Calculated properties

* tetragonal NbRhIr2 in P4/mmm: DFT (LDA) mean density of states in a window of roughly ±0.2 eV centred on EF 0.438 states/eV per atom, average Fermi velocity 5.987 10⁵ m/s, isotropically averaged Drude plasma energy 5.624 eV, intraband plasma energy for polarisation parallel to the basal plane 5.734 eV, ħω_p,c 5.397 eV, direction-averaged ρλ 10.94 10⁻¹⁶ Ω m²
* hexagonal Zr3Co2Cu3 in P-62m: DFT-PBEsol mean density of states in a window of roughly ±0.2 eV centred on EF 0.962 states/eV per atom
* Y3AuCu2 in P4/mmm: HSE12 mean density of states in a window of roughly ±0.2 eV centred on EF 0.429 states/eV per atom
* hexagonal W2MoCrN4(11-20) surface in P-6m2, slab thickness = 5.6 Å: WC mean density of states in a window of roughly ±0.2 eV centred on EF 0.579 states/eV per atom
* hexagonal YAuSi in P6_3mc: hybrid DFT (HSE06) mean density of states in a window of roughly ±0.2 eV centred on EF 0.363 states/eV per atom
* tetragonal TiMo5Ge2 in P-4m2, 4 GPa: DFT (r2SCAN) mean density of states in a window of roughly ±0.2 eV centred on EF 0.439 states/eV per atom
* cubic ScZrNi2 in Fm-3m, in the ScZrRu2 lattice: WC mean density of states in a window of roughly ±0.2 eV centred on EF 0.912 states/eV per atom, average Fermi velocity 3.772 10⁵ m/s, largest on-site spin moment 0.000 μ_B
* tetragonal In4SbSe3 in I4/mmm, +1% biaxial strain in (001), no Poisson relaxation: DFT (r2SCAN) mean density of states in a window of roughly ±0.2 eV centred on EF 0.362 states/eV per atom, elastic strain energy 1.949 meV per atom, half-trace of the in-plane stress tensor (compression negative) 1.236 GPa
* orthorhombic Hf3TaNi2(110) surface in Fmm2, slab thickness = 6.6 Å: hybrid DFT (HSE06) mean density of states in a window of roughly ±0.2 eV centred on EF 0.728 states/eV per atom
* trigonal In3GaNAs3 in P3m1: optB88-vdW mean density of states in a window of roughly ±0.2 eV centred on EF 0.119 states/eV per atom
* orthorhombic TiSiC2 in Pmm2: DFT (LDA) mean density of states in a window of roughly ±0.2 eV centred on EF 0.414 states/eV per atom
* MnNi2Al in Fm-3m: DFT (r2SCAN) mean density of states in a window of roughly ±0.2 eV centred on EF 0.667 states/eV per atom, average Fermi velocity 4.361 10⁵ m/s, spin polarization around the Fermi energy -50.35 %, largest on-site spin moment 3.744 μ_B
* tetragonal MgAg2Sn in P4/mmm: rMGGAC mean density of states in a window of roughly ±0.2 eV centred on EF 0.303 states/eV per atom
* NiAg4Al5 in P3m1: v2-sregTM mean density of states in a window of roughly ±0.2 eV centred on EF 0.365 states/eV per atom
* hexagonal MgPt2 in P-62m: rev-vdW-DF2 mean density of states in a window of roughly ±0.2 eV centred on EF 0.454 states/eV per atom
* rhombohedral Cu3Ni in R-3m: hybrid DFT (HSE06) mean density of states in a window of roughly ±0.2 eV centred on EF 0.317 states/eV per atom, average Fermi velocity 8.828 10⁵ m/s
* rhombohedral copper aluminum ditelluride in R3m, [1-100] axis strained uniaxially by +3%: r²SCAN+D3(BJ) mean density of states in a window of roughly ±0.2 eV centred on EF 0.069 states/eV per atom
* CuAsS in Pmn21: DFT (LDA) mean density of states in a window of roughly ±0.2 eV centred on EF 0.361 states/eV per atom
* tetragonal ZnAl3 in P4/mmm: HISS mean density of states in a window of roughly ±0.2 eV centred on EF 0.311 states/eV per atom
* rhombohedral Sc2Te2S in R-3m: DFT (LDA) mean density of states in a window of roughly ±0.2 eV centred on EF 0.139 states/eV per atom
* rhombohedral Al5P3Bi2 in R3m, in the Al5P3Sb2 lattice: r²SCAN+D4 mean density of states in a window of roughly ±0.2 eV centred on EF 0.082 states/eV per atom
* Fe2P-type Pd2Ge: hybrid DFT (HSE06) mean density of states in a window of roughly ±0.2 eV centred on EF 0.163 states/eV per atom
* Nb2VRh in P4/mmm, +4.5% biaxial strain in the (001) plane: SG4 mean density of states in a window of roughly ±0.2 eV centred on EF 0.970 states/eV per atom, average Fermi velocity 3.044 10⁵ m/s, elastic strain energy 56.42 meV per atom, half-trace of the in-plane stress tensor (compression negative) 12.47 GPa
* orthorhombic AlGe in Cmc2_1: optB88-vdW mean density of states in a window of roughly ±0.2 eV centred on EF 0.163 states/eV per atom, average Fermi velocity 10.26 10⁵ m/s